{"formula": "AgCoSeS", "sg": "Cm", "xc": "GGA-PBEsol", "unit cell volume [Å³]": 429.1, "number of atoms in the cell": 24}
{"formula": "Ti2V3Mo3", "sg": "No. 25", "xc": "PET-OMat-S (machine-learned potential)", "unit cell volume [Å³]": 120.6, "number of atoms in the cell": 8}
{"formula": "Ta5Mo6Fe", "sg": "No. 71", "xc": "r2SCAN meta-GGA", "unit cell volume [Å³]": 389.5, "number of atoms in the cell": 24}
{"formula": "Na2BaCuGaSi3", "sg": "No. 31", "xc": "r²SCANh", "unit cell volume (16 atoms) [Å³]": 378.2}
{"formula": "Bi5GeS5", "sg": "C2/m", "xc": "PET-OMat-S (machine-learned potential)", "unit cell volume [Å³]": 604.9, "number of formula units Z": 2}
{"formula": "Lu3ScTi2Co6", "sg": "Cm", "xc": "MACE-MPA-0 (machine-learned potential)", "unit cell volume (Z = 2) [Å³]": 375.1}
{"formula": "ZnGa2GeO6", "sg": "No. 187", "xc": "r²SCAN+D3(BJ)", "unit cell volume (10 atoms) [Å³]": 106.8}
{"formula": "MgPbO2", "sg": "No. 99", "xc": "rev-vdW-DF2", "unit cell volume (12 atoms) [Å³]": 215.6}
{"formula": "Sn4SeTe3", "sg": "No. 47", "xc": "r²SCAN0+SOC", "unit cell volume [Å³]": 246.1, "number of formula units Z": 1}
{"formula": "TaNbV4", "sg": "F-43m", "xc": "OFR2", "unit cell volume [Å³]": 355.1, "number of atoms in the cell": 24}
{"formula": "Ba4Pd", "sg": "No. 221", "xc": "DFT-LDA", "unit cell volume [Å³]": 220.5, "number of formula units Z": 1}
{"formula": "Sb3Te5", "sg": "No. 139", "xc": "r²SCAN+rVV10", "unit cell volume [Å³]": 500.0, "number of atoms in the cell": 16}
{"formula": "Cs2CdHgBr6", "sg": "Fm-3m", "xc": "GGA-PBEsol", "unit cell volume [Å³]": 1342, "number of formula units Z": 4}
{"formula": "AlB2-type ZrB2", "sg": "P6/mmm", "xc": "HSE06 hybrid DFT", "unit cell volume (3 atoms) [Å³]": 30.46, "volume per atom [Å³]": 10.15}
{"formula": "inverse spinel Mg2TiO4", "sg": "Imma", "xc": "r2SCAN meta-GGA", "unit cell volume (Z = 4) [Å³]": 299.6}
{"formula": "C9H14Cl3HgN", "sg": "No. 40", "xc": "r²SCAN+rVV10", "unit cell volume (112 atoms) [Å³]": 1279}